r2SCAN meta-GGA predicts that tetragonal PdPtCuSn [I-4m2, No. 119] has a CIELAB lightness of 76, a CIELAB red-green coordinate a* of 4, a colour coordinate b* of 1 and a C* of 4. r2SCAN meta-GGA predicts that Mg2PdPt [Cmmm] has an interband contribution to ε_2 at 3 eV of 8.5 and an interband contribution to ε_2 at 5 eV of 4.5.